First-principles data

orthorhombic GePBr [Pnma, orthorhombic], Se substitutional on Br (Se_Br) by r2SCAN+rVV10, against HSE06's band edges => acceptor level position above E_v 1.54 eV, energy separation between the deepest defect level and the nearest band edge 1.10 eV, defect-related photoluminescence (PL) peak energy 0.79 eV, classical capture barrier 0.53 eV
monoclinic cadmium zinc selenide (CdZn2Se3) [Cc, monoclinic], As substitutional on Se (As_Se) by r2SCAN+rVV10, against HSE06's band edges => acceptor level position above E_v 0.74 eV, energy separation between the deepest defect level and the nearest band edge 0.74 eV
tetragonal NaAgBeSiS4 [I-4, tetragonal], P substitutional on S (P_S) by r2SCAN, against HSE06's band edges => acceptor level position above E_v 1.37 eV, energy separation between the deepest defect level and the nearest band edge 1.37 eV, photon energy at the acceptor emission maximum 1.54 eV, classical capture barrier 0.98 eV
tetragonal zinc indium tin antimonide (ZnIn2SnSb4) [I-42m, tetragonal], F interstitial (F_i) by a hydrogen-like model (on r2SCAN's band mass) (remark: a hydrogen-like estimate) => acceptor level position above E_v 0.01 eV, energy separation between the deepest defect level and the nearest band edge 0.01 eV
tetragonal magnesium cadmium zinc telluride (MgCdZn2Te4) [I-4, tetragonal], Sb substitutional on Te (Sb_Te) by r2SCAN+rVV10, against HSE06's band edges => acceptor level position above E_v 0.69 eV, energy separation between the deepest defect level and the nearest band edge 0.69 eV, photon energy at the acceptor emission maximum 1.40 eV, classical capture barrier 2.15 eV
monoclinic Cu2GeO3 [Cc, monoclinic], Lu substitutional on Ge (Lu_Ge) by r2SCAN, against HSE06's band edges => acceptor level position above E_v 0.60 eV, energy separation between the deepest defect level and the nearest band edge 0.60 eV, defect-related photoluminescence (PL) peak energy 0.74 eV, classical capture barrier 0.68 eV
rhombohedral Sb2Se2S [R-3m, rhombohedral], Ca substitutional on Sb (Ca_Sb) by a hydrogen-like model (on r2SCAN+rVV10's band mass) (remark: a hydrogen-like estimate) => acceptor level position above E_v 0.00 eV, energy separation between the deepest defect level and the nearest band edge 0.00 eV
monoclinic Al5As3S3 [P2_1, monoclinic], Ge substitutional on As (Ge_As) by r2SCAN+rVV10, against HSE06's band edges => acceptor level position above E_v 0.98 eV, energy separation between the deepest defect level and the nearest band edge 0.98 eV, photon energy at the acceptor emission maximum 1.77 eV, classical capture barrier 2.16 eV